First-principles data

RbLaIn2Cl6 (space group R3) (-0.8% biaxial strain in the (10-10) plane) was studied in r2SCAN+rVV10+SOC, where its calculated Eg equals 3.4 eV. Within HSE06 hybrid DFT, orthorhombic LaFeCuAl5 (space group Imm2) is found to have a calculated Eg of 0.0 eV. Within DD-r2SCANH with spin-orbit coupling, alpha-quartz-type GaAsO4 (space group P3121) is found to have a calculated Eg of 7.5 eV. orthorhombic PuCo2Si2 (space group Fmmm) was studied in DFT (PBEsol), where its calculated Eg equals 0.0 eV. Within HSE06 hybrid DFT, tetragonal Ir2NiCuAl2 (space group P4mm) (-3.6% uniaxial strain along [110]) is found to have a calculated Eg of 0.0 eV. tetragonal FrNbF6 (space group P42/mcm) was studied in HSE06 hybrid DFT, where its calculated Eg equals 7.6 eV. Within HSE06 hybrid DFT, monoclinic cerium(IV) bromide (CeBr4) (space group P2/c) is found to have a calculated Eg of 2.2 eV. Within PBEsol+D3(BJ), InAlPSb (space group Pmm2) (-3% biaxial strain in the (001) plane, other dimensions held) is found to have a calculated Eg of 0.2 eV.